Calculated properties

We ran r²SCAN+rVV10 on rhombohedral LaAuSnS in R-3m and found that its bare plasma frequency ωpl is 3.42 eV, its root-mean-square Fermi velocity is 7.15 ×10⁵ m/s, its bulk resistivity × electron mean free path is 31.6 ×10⁻¹⁶ Ω m², its lowest plasma frequency ωp is 0.74 eV, its maximum plasma frequency is 4.16 eV and its ρλ product along the best axis is 21.4 ×10⁻¹⁶ Ω m².

We ran r²SCAN+rVV10 on La3As2S in Immm and found that its bare plasma frequency ωpl is 3.63 eV, its root-mean-square Fermi velocity is 6.86 ×10⁵ m/s, its bulk resistivity × electron mean free path is 26.1 ×10⁻¹⁶ Ω m², its lowest plasma frequency ωp is 3.35 eV, its maximum plasma frequency is 3.77 eV and its ρλ product along the best axis is 24.4 ×10⁻¹⁶ Ω m².

We ran r²SCAN on hexagonal HfRuC in P-62m and found that its bare plasma frequency ωpl is 4.14 eV, its root-mean-square Fermi velocity is 4.34 ×10⁵ m/s, its bulk resistivity × electron mean free path is 12.9 ×10⁻¹⁶ Ω m², its lowest plasma frequency ωp is 1.75 eV, its maximum plasma frequency is 6.73 eV and its ρλ product along the best axis is 4.98 ×10⁻¹⁶ Ω m².

We ran r²SCAN on orthorhombic Zr6NbAu5 in Cmmm and found that its bare plasma frequency ωpl is 3.56 eV, its root-mean-square Fermi velocity is 3.24 ×10⁵ m/s, its bulk resistivity × electron mean free path is 13.5 ×10⁻¹⁶ Ω m², its lowest plasma frequency ωp is 3.26 eV, its maximum plasma frequency is 4.05 eV and its ρλ product along the best axis is 10.7 ×10⁻¹⁶ Ω m².